{"compound": "TiPtSi", "space_group": "F-43m", "system": "at 2 GPa", "method": "DFT (PBEsol)", "lowest optical phonon at the zone centre (negative if imaginary) [cm⁻¹]": 263.9, "mean lattice thermal conductivity at 300 K [W/(m K)]": 34.20, "mean lattice thermal conductivity at 300 K with a single isotope of each element [W/(m K)]": 35.86}